Simulation summary

[r²SCAN] ordered SrIn₂.₅Ga₁.₅ (P4̄m2): E above hull = 24 meV per atom, cohesive energy of the solid = 2.82 eV atom⁻¹, total density of states (TDOS) at E_F = 0.21 per eV per atom, band value of the electronic specific heat coefficient = 2.45 mJ/(mol K²), theoretical density = 6.12 g/cm3
[r²SCAN] Zn5GaAl2 (Immm): E above hull = 118 meV per atom, cohesive energy of the solid = 2.05 eV atom⁻¹, total density of states (TDOS) at E_F = 0.31 per eV per atom, band value of the electronic specific heat coefficient = 5.92 mJ/(mol K²), theoretical density = 5.90 g/cm3
[r²SCAN+rVV10] Ba₂LaTe₃ (barium lanthanum telluride) (P3̄m1): E above hull = 27 meV per atom, cohesive energy of the solid = 4.70 eV atom⁻¹, total density of states (TDOS) at E_F = 0.35 per eV per atom, band value of the electronic specific heat coefficient = 4.92 mJ/(mol K²), theoretical density = 5.61 g/cm3, formation energy with SOC = -1.991 eV atom⁻¹
[r²SCAN] Ca₂ZrPt₄Ge₃ (calcium zirconium platinum germanide) (P4̄m2): E above hull = 83 meV per atom, cohesive energy of the solid = 5.34 eV atom⁻¹, total density of states (TDOS) at E_F = 0.52 per eV per atom, band value of the electronic specific heat coefficient = 12.2 mJ/(mol K²), theoretical density = 10.09 g/cm3, formation energy with SOC = -0.905 eV atom⁻¹